Calculated properties

Within r2SCAN, orthorhombic VAlB (Cmcm) is found to have a density of 4.54 g/cm³, an energy above the lowest-energy combination of other phases of 41 meV/atom, a cohesive energy (E_coh) of 5.40 eV atom⁻¹ and a density of states at the Fermi level of 0.52 per eV per atom.

Within PET-OMAD, quasi-harmonic to first order (on a structure that the potential relaxed and DFT didn't), tetragonal CaCu2Si2 (I4/mmm) is found to have an average linear thermal expansion coefficient at room temperature (machine-learning potential) of 15.9 ppm/K, a MLIP-predicted coefficient of thermal expansion αa at room temperature of 29.7 ppm/K, a coefficient of thermal expansion in the b direction at room temperature calculated with a machine learning interatomic potential of 29.7 ppm/K and a thermal expansion coefficient along the c axis at room temperature from a machine-learned potential of -11.6 ppm/K.

the hexagonal LaPdAs(0001) surface (P63/mmc) was studied in r2SCAN+rVV10, where its surface energy γ equals 1.54 J/m^2.